Simulation summary

SevenNet-l3i5 (machine-learned potential) gives InAl2N3 [I-4m2] a volume of the conventional unit cell (12 atoms) of 147.1 Å³ and a volume per atom of 12.26 Å³.

r2SCAN+rVV10 gives AsIrSe [Pmn21] a unit cell volume of 109.3 Å³ and a number of formula units Z of 2.

DFT-r2SCAN gives Cs2Hg2Te3 [C2/m] a unit cell volume of 605.9 Å³, a number of atoms in the cell of 14 and a volume per atom of 43.28 Å³.

B3LYP predicts that Li5Al3B2Te10 [P1] has a unit cell volume (20 atoms) of 633.2 Å³.

HISS gives C4TaV3 [Pm-3m] a cell volume V of 74.05 Å³, a number of atoms in the cell of 8 and a volume per atom of 9.256 Å³.

SG4 predicts that AgAuPdY [F222] has a cell volume of 290.3 Å³ and a number of atoms in the cell of 16.

SevenNet-0 (machine-learned potential) gives CeIn2O6Pb [R32] a volume of the conventional unit cell (hexagonal axes) of 431.6 Å³ and a number of atoms in the cell of 30.

DFT-PBE gives S4SnTi [I-4] a cell volume V (Z = 2) of 345.2 Å³.